Calculated properties

crystal; symmetry; case; theory; wave-like tunneling fraction of the lattice thermal conductivity at 300 K from the Boltzmann transport equation in r2SCAN with the mass of one element altered [%]; four-phonon scattering fraction for heat-carrying modes at 300 K from the Boltzmann transport equation with r2SCAN and an altered atomic mass for one element [%]; Λ50 at 300 K (phonon BTE, r2SCAN, mass of one element changed) [nm]; lattice thermal conductivity along the a axis at 300 K from the Boltzmann transport equation in r2SCAN with the atomic mass of one element changed [W/m-K]; phonon thermal conductivity along the b axis at T = 300 K from r²SCAN Boltzmann transport calculations with the mass of one atomic species modified [W/m-K]; phonon thermal conductivity in the c direction at 300 K from the BTE with r2SCAN force constants and one element assigned a different mass [W/m-K]
ordered Hg0.25Zn0.75Te; I-42m; temperature: 300, mass of: Hg, mass: 65.4; Boltzmann equation in r2SCAN+rVV10, with Hg's mass set to 65.4; 2.19; 30.8; 134.2; 6.05; 6.05; 5.28
ordered Mg0.25Hg0.5Cd0.25S; I-42m; temperature: 300, mass of: Hg, mass: 112.4; Boltzmann equation in r2SCAN+rVV10, with Hg's mass set to 112.4; 13.50; 44.1; 13.3; 1.12; 1.12; 0.79
CaGa10O16; R3m; temperature: 300, mass of: Ga, mass: 27.0; Boltzmann equation in r2SCAN, with Ga's mass set to 27; 21.64; 6.1; 29.8; 4.70; 4.70; 6.21
cristobalite-type BAsO4; I-4; temperature: 300, mass of: As, mass: 11.0; Boltzmann equation in r2SCAN, with As's mass set to 11; 0.31; 10.3; 51.1; 41.30; 41.30; 37.04
MgCd2Se3; Imm2; temperature: 300, mass of: Mg, mass: 112.4; Boltzmann equation in r2SCAN+rVV10, with Mg's mass set to 112.4; 1.44; 32.2; 154.8; 7.24; 6.20; 7.00
Ti2Nb3Co4CuGe5; I-4m2; temperature: 300, mass of: Ti, mass: 92.9; Boltzmann equation in r2SCAN, with Ti's mass set to 92.9; 1.88; 3.5; 48.3; 20.19; 20.19; 12.06